compound & space group & functional & interlayer slip barrier per unit area [meV/Å^2] & sliding energy barrier (higher value if there are two interlayer gaps) [meV/Å^2] \\
\hline
vanadium disulfide & P-62c, No. 190 & r2SCAN+rVV10 & 0.17 & 0.17 \\